Calculated properties

Ca3Mo2Si4O14 (C2/c) by r²SCAN+U => cell volume 1121 Å³, number of atoms in the cell 92
Te (tellurium) (Pm-3m) by r²SCAN+rVV10 => cell volume (1 atom) 31.91 Å³
Mn3SnO (P-4m2) by PET-OMat-S (machine-learned potential) (remark: doubtful: it relaxed to a cell whose proportions differ from the given one's by over 8%) => cell volume (5 atoms) 86.81 Å³
Ru2TaSi (Fm-3m) by r2SCAN => cell volume 227.7 Å³, number of atoms in the cell 16, volume per atom 14.23 Å³
BiScTe3 (R3m) by HSE06+D3 => cell volume (hexagonal axes, Z = 3) 470.2 Å³
K2NiPdF6 (P4/mmm) by HSE06 => cell volume 145.4 Å³, number of formula units Z 1, volume per atom 14.54 Å³
Y3NiO6 (P2_1/c) by r²SCAN+U => cell volume (Z = 2) 250.8 Å³
PdFe (R-3m) by PBE => cell volume (hexagonal axes, 6 atoms) 83.37 Å³
fluorite-type tin(IV) oxide (Fm-3m) by PBEsol => cell volume (12 atoms) 131.8 Å³
Mg3Se2S (Cm) by SevenNet-0 (machine-learned potential) => cell volume 308.0 Å³, number of formula units Z 2, volume per atom 25.67 Å³
In5N3P2 (R3m) by r²SCAN+D3(BJ)-ATM => cell volume (hexagonal axes, 30 atoms) 572.7 Å³, volume per atom 19.09 Å³
Ag (Fm-3m) by PBEsol => cell volume 66.66 Å³, number of atoms in the cell 4
Zr4Ni7Ge6 (Im-3m) by SevenNet-l3i5 (machine-learned potential) => cell volume 488.5 Å³, number of atoms in the cell 34
K2MgB7P9 (P1) by r²SCAN+rVV10 => cell volume (76 atoms) 1186 Å³, volume per atom 15.61 Å³
Ca3CuZr2N4 (R3m) by r²SCAN+rVV10 => cell volume (hexagonal axes) 447.6 Å³, number of atoms in the cell 30
Ga3PAs2 (Cmc2_1) by PET-MAD-S 1.6 (machine-learned potential) => cell volume (24 atoms) 526.3 Å³